Nb5Co3B10 (C2/m) | r2SCAN, quasi-harmonic to first order, at constant pressure, with the electrons' part, if any | heat capacity at constant pressure at 300 K by r2SCAN 319 J/(mol K)
InN (Cmc21) | DFT (PBEsol) | mean linear thermal expansion coefficient at 300 K 3.644 10⁻⁶/K | mean Grüneisen parameter at 300 K 0.703 | heat capacity at constant pressure at 300 K 39.32 J/(mol K) | entropy at 298.15 K 46.02 J/(mol K); vs measured: InN (P63mc): heat capacity 41.2 J/(mol K) (298 K), standard entropy 10.4 cal/(mol K) (298.15 K); InN (wurtzite, P63mc): linear thermal expansion coefficient 3.8 10⁻⁶/K (298 K)